Calculated properties

crystal & space group & functional & unit cell volume [Å³] & number of atoms in the cell & volume per atom [Å³] \\
\hline
U2CoC2 & I4/mmm, No. 139 & MACE-MPA-0 (machine-learned potential) & 137.0 & 10 & 13.70 \\